r2SCAN gives YScAl2N4 [R3m] a cell volume V (hexagonal axes, 48 atoms) of 509.4 Å³.
HSEsol predicts that SnPb3S3Se [Pmmm] has a volume of the conventional unit cell of 207.0 Å³ and a number of formula units Z of 1.
PBEsol predicts that vulcanite (CuTe) [Pmmn] has a volume of the conventional unit cell of 88.08 Å³ and a number of formula units Z of 2.
PBEsol predicts that Pt6AgAuZn4 [I4/mmm] has a cell volume V (Z = 2) of 350.0 Å³ and a volume per atom of 14.58 Å³.